First-principles data

- Sr₂Sb₂O₇ weberite, T/K = 300: r2SCAN median MFP of heat-carrying phonons 36 nm, median group velocity of heat-carrying phonons 3.3 km/s, κ-weighted median phonon relaxation time 9.6 ps
- C15b HfNi₅: r2SCAN site magnetic moment (max.) 0.64 μB, saturation magnetization 0.24 T, abs((N_↑ − N_↓)/(N_↑ + N_↓)) at E_F 59 %, magnetic energy difference ΔE = E_other − E_FM (lowest-energy other order) 51 meV per magnetic atom
- Y₂NiPt₃Ge₄ (space group P-4m2): r2SCAN single-crystal elastic constant C11 175 GPa, single-crystal elastic constant C12 101 GPa, single-crystal elastic constant C13 140 GPa, single-crystal elastic constant C33 173 GPa, single-crystal elastic constant C44 43.1 GPa, single-crystal elastic constant C66 25.6 GPa
- Fe₃B (space group I-42m), +1.5% equibiaxial strain in (001): PBEsol electronic DOS in a window of about ±0.4 eV centered on the Fermi energy 0.883 states/eV per atom, degree of spin polarisation around E_F 1.20 %, maximum local spin moment 1.915 μB, energy difference ΔE with respect to the unstrained lattice 6.047 meV/atom, mean in-plane stress (negative in compression) 6.944 GPa